Simulation summary

sodium magnesium hydride Na4Mg3H10 [I4/mmm]
functional: r²SCAN
distance to the next valence band: 0.11 eV

intermetallic CdRhNiPb [F-43m]
functional: r²SCAN
lowest optical phonon at the zone centre (negative if imaginary): 86.13 cm⁻¹

intermetallic MgAu2In [Pmmn]
functional: r²SCAN
quadrupole coupling size (In): 27.0 MHz
highest NQR line (In): 4.50 MHz

Hf2FePd [P4/mmm]
functional: r²SCAN
volume: 17.0 Å³ per atom

bismuth gallium sulfide BiGa2S4 [P4/nnc], S-site Cl
functional: r2SCAN with HSE06 band edges
remark: further charges may be stable
transition level above valence band (+1/-1): 2.25 eV
transition level below conduction band (+1/-1): 1.05 eV

Ba6Te5Se [C2/m]
functional: r2SCAN+rVV10
calculated least direct gap with spin-orbit coupling: 2.03 eV

HfZrO4 [P-4m2]
functional: HSE
calculated least direct gap: 6.05 eV
density: 8.31 g/cm³
energy above competing phases: 42 meV/atom

intermetallic WAl4 [Cm], (021) slab, terminated by Al over Al and WAl2
functional: r²SCAN
work function: 4.36 eV

cesium rubidium sodium selenide CsRbNa2Se2 [P4mm]
functional: MACE-MPA-0 (machine-learned potential)
volume: 33.1 Å³ per atom

ZnTiTeO6 [P-31c]
functional: r²SCAN
mean on site force constant (Zn): 77 N/m
mean on site force constant (Ti): 343 N/m
mean on site force constant (Te): 729 N/m
mean on site force constant (O): 234 N/m

manganese iron chloride MnFeCl6 [C2/m]
functional: r2SCAN+U+rVV10 shifted to the HSE06 gap
calculated onset above band gap: 0.46 eV
onset of direct absorption at 10 per μm: 2.29 eV
direct absorption at 589 nm: 2.2 per μm
efficiency of an ideal solar cell 0.5 μm thick by direct absorption: 16.9 %

silver cadmium tin telluride Ag2CdSnTe4 [I-42m]
functional: r2SCAN + spin-orbit coupling
remark: The undoped crystal's own electrons and holes change the coefficient by 10 μV/K or more up to 10¹⁹ per cm³ at 300 K, up to 10¹⁹ at 600 K and up to 10²⁰ at 900 K, and the second set's often at heavier doping and lower temperature too. Those values, of which some even have their sign reversed, hang on the gap, and on giving electrons and holes the same relaxation time. r2SCAN usually makes a gap too narrow. HSE06 gives these bands a gap of 0.38 eV
undoped Seebeck coefficient (a, 300 K): -80 μV/K
undoped Seebeck coefficient (a, 600 K): -94 μV/K
undoped Seebeck coefficient (a, 900 K): -80 μV/K
undoped Seebeck coefficient (c, 300 K): -70 μV/K
undoped Seebeck coefficient (c, 600 K): -74 μV/K
undoped Seebeck coefficient (c, 900 K): -38 μV/K

C12H22B12Cl12N4 [P-1]
functional: r2SCAN + spin-orbit coupling
valence spin splitting: 0.00 meV
valence spin splitting coefficient α: 0.00 eV Å
conduction spin splitting: 0.00 meV
conduction spin splitting coefficient α: 0.00 eV Å

Sr3LaZrNb3O12 [C2/c], double counting: following, bands: pbesol, kelvin: 600
functional: PBEsol+DMFT at 600 K, paramagnetic
paramagnet's gap by DMFT: 0.0 eV
mass enhancement by DMFT: 1.53
electronic heat capacity coefficient γ by DMFT, per formula unit: 32.3 mJ/(mol K²)
paramagnet's largest lasting local moment along one axis by DMFT: 0.68 μB
largest instantaneous local moment along one axis by DMFT: 1.68 μB

C8H6Se2 [P21/c], 6 GPa
functional: r2SCAN+D3(BJ)
longest distance from C to its first shell of neighbours: 1.419 Å
change in volume: -20.45 %

silver bismuth palladium selenide AgBiPdSe3 [P212121]
functional: r2SCAN+rVV10
energy above hull: 31 meV/atom
cohesive energy: 3.37 eV/atom
density: 7.77 g/cm³
formation energy with spin-orbit coupling: -0.283 eV/atom

SrCuAgGeS3Se [P1], at 4 GPa
functional: GGA-PBEsol
lowest optical phonon at the zone centre (negative if imaginary): 45.61 cm⁻¹

HfSiGe2O8 [Pmmm]
functional: r²SCAN
calculated smallest direct gap: 2.220 eV

lanthanum bismuth selenide LaBiSe3 [Cmcm]
functional: r2SCAN+rVV10
distance to the next valence band: 0.70 eV

tetragonal Co2B(101)/cubic Ge(100) junction
functional: r2SCAN+rVV10
shortest distance across: 2.20 Å
interface dipole: -0.06 eV

bcc Ta(110)/orthorhombic SiSe2(010) junction
functional: r2SCAN+rVV10
shortest distance across: 2.49 Å
interface dipole: -0.167 eV

calcium actinium chromium oxide CaAcCr2O8 [I-4m2]
functional: r2SCAN+U
volume: 15.0 Å³ per atom

intermetallic NiCdBi [F-43m]
functional: r²SCAN
net magnetic moment: 0.00 μB per atom

nickel gallium niobium telluride NiGa2Nb8Te8 [I222]
functional: r2SCAN+rVV10
net magnetic moment: 0.00 μB per atom